Computed values

ZrIrSn (P-62c, hexagonal) | vdW-DF-cx | ΔE_f: -0.78 eV/atom
Ba7Ag(BO3)6 (P-1, triclinic) | DFT-r2SCAN | E_hull: 13 meV per atom | E_coh: 6.01 eV/atom | crystal density: 4.92 g/cm³
SrScO(AsO4) (C2/c), electrons | HSE06 + spin-orbit coupling | thermoelectric power at 300 K and a carrier density of 1e+18 cm⁻³: -399 μV K⁻¹ | thermoelectric power at 300 K and a carrier density of 1e+19 cm⁻³: -209 μV K⁻¹ | thermoelectric power at 300 K and a carrier density of 1e+20 cm⁻³: -68 μV K⁻¹
TiVMn2 (P4/mmm, tetragonal), isolated Nb impurity | DFT-r2SCAN (remark: it replaces Ti; with a chemical potential of -0.21 eV for the replaced atom) | dissolution energy from the elemental solute: 0.27 eV